Crystal, Symmetry, System, Functional, Remark, Result
BaTiSi3O9, P-6c2, -, revPBE+D3, -, orientation-averaged shear modulus G 55.9 GPa; aggregate Young's modulus 144 GPa; effective isotropic Poisson ratio 0.284; elastic modulus C11 180 GPa; elastic modulus C12 63.3 GPa; elastic modulus C13 77.5 GPa
MnCo3Ga4, P4/mmm, -, r2SCAN, -, max. atomic moment 3.19 Bohr magnetons; magnetization 0.26 T; absolute spin polarisation at the Fermi level 18 %; ferromagnetic stabilization energy relative to the lowest competing magnetic order 11 meV per magnetic atom
FePt4CuGa2, P4/mmm, -, r2SCAN, -, absolute local spin moment on Fe including SOC 3.30 Bohr magnetons; net spin magnetisation including spin-orbit coupling 3.58 μB per formula unit
1T-SnSeS, -, conduction electrons, HSE06+SOC, -, thermopower S with 1e+18 carriers/cm³ at 600 K -633 uV/K; thermopower S with 1e+19 carriers/cm³ at 600 K -435 uV/K; thermopower S with 1e+20 carriers/cm³ at 600 K -242 uV/K; thermopower S with 1e+21 carriers/cm³ at 600 K -79 uV/K
RaSrBiI, R3m, -, r2SCAN+rVV10, -, minimum Sr–Bi interatomic distance 3.33 Å; minimum Ra–Bi interatomic distance 3.52 Å; minimum Sr–I interatomic distance 3.63 Å
TaIr5Al4, P4/mmm, -, HSE06, -, calculated Eg 0.00 eV
YScO2Te, P21/m, -, r2SCAN+SOC, -, undoped thermopower S at 900 K with relaxation time inversely proportional to the DOS 344 uV/K
Y2Pd4Al5, Fmmm, -, r2SCAN, -, imaginary part of the dielectric constant due to interband transitions at 0.5 eV 71; imaginary part of the dielectric constant due to interband transitions at 0.75 eV 44; imaginary part of the dielectric constant due to interband transitions at 1 eV 38; imaginary part of the dielectric constant due to interband transitions at 1.25 eV 28; imaginary part of the dielectric constant due to interband transitions at 1.5 eV 25; imaginary part of the dielectric constant due to interband transitions at 2 eV 16
Y6Ru2In, Immm, -, r2SCAN, -, average Bader charge of Y 1.20 e; average Bader charge of Ru -2.51 e; average Bader charge of In -2.20 e
La2NbO5, Pnma, -, r2SCAN, -, magnetic moment per atom 0.12 Bohr magnetons per atom
monoclinic Ga2O3, -, F–N defect pair (F_{O}–N_{O}), r2SCAN, F_O–N_O(+4) may not be converged, metastable (4+/3+) level relative to the valence band maximum 0.08 eV
trigonal Si3N4(10-10)/rhombohedral ZnSnO3(11-20), -, -, r2SCAN+rVV10, -, separation work 4.59 J m-2; closest atomic contact across the interface 1.63 Å; potential step due to the interface dipole 1.30 eV
GaSe on BiOI, -, -, r2SCAN+rVV10 with HSE06 band edges, this method failed a lab check: barrier for holes, valence band offset ΔEv (positive if lower in GaSe) -0.472 eV
Fe(C4H4N8)(SCN)2·2H2O, P-1, -, r2SCAN+rVV10, -, rms vibrational amplitude of iron along a single axis at T = 298 K 0.108 Å; rms vibrational amplitude of carbon along a single axis at T = 298 K 0.131 Å; rms vibrational amplitude of oxygen along a single axis at T = 298 K 0.137 Å; rms vibrational amplitude of nitrogen along a single axis at T = 298 K 0.126 Å; rms vibrational amplitude of hydrogen along a single axis at T = 298 K 0.191 Å; rms vibrational amplitude of sulfur along a single axis at T = 298 K 0.154 Å
Rb2Ge2S5, C2/c, -, r2SCAN+rVV10, -, Pugh's ductility index (B/G) 2.18; P-wave velocity VP 2.97 km s⁻¹; transverse speed of sound 1.58 km s⁻¹; average elastic wave velocity vm 1.77 km s⁻¹; θD 173 K; minimum lattice thermal conductivity 0.37 W/(m·K)
NaLi3SiO4, I41/a, Li-on-Si antisite (Li_{Si}), r2SCAN with HSE06 band edges, -, "spectral width of the emission at T = 300 K (e⁻ capture, initial q = 0) 0.82 eV"
orthorhombic GeS, -, "neutral Ge-site vacancy (V_{Ge}), under germanium-rich conditions", r2SCAN+rVV10, -, energy of formation with atoms fixed at their unrelaxed positions 1.97 eV; ΔM_tot 0.0 Bohr magnetons
NaNdO2, I41/amd, -, r2SCAN, -, electron density-of-states effective mass 0.42 m0; conduction band effective density of states Nc at 300 K 6.8e+18 cm^-3; E_CB2 − E_CB1 0.31 eV; valence-band hole effective mass 1.0 m0; mdh* 9.0 m0; effective density of states in the valence band at 300 K 6.8e+20 cm^-3
In2AsSb, Pmc21, -, PET-OMAD-S+D3(BJ) (machine-learned potential), -, formation energy -0.05 eV/atom
LiAg2PaS4, P2/m, -, r2SCAN, -, CBM effective mass 5.10 m0
P42/nmc ZrO2(001) on P63mc CdSe(11-20), -, -, r2SCAN+rVV10 with HSE06 band edges, -, valence band offset ΔEv (positive if lower in CdSe) -2.53 eV; conduction band offset ΔEc (positive if lower in CdSe) 1.71 eV
Ba3AuIn3Ge2, P-62m, -, r2SCAN, -, volume-normalised absorption cross-section of a small spherical particle in water over 400–700 nm 16 μm²/μm³; volume-normalised absorption cross-section of a small spherical particle in water over 700–1350 nm 3.8 μm²/μm³
Fe2Al3Si3, P21/c, "(010) surface, ending in Al over Fe4Al4Si6", r2SCAN, -, mean tensile surface stress (τ11 + τ22)/2 1.4 N/m
La6RhZn5, Immm, -, r2SCAN, -, elastic stiffness C11 88.0 GPa; elastic stiffness C12 41.2 GPa; elastic stiffness C13 32.8 GPa; elastic stiffness C22 79.4 GPa; elastic stiffness C23 42.3 GPa; elastic stiffness C33 91.5 GPa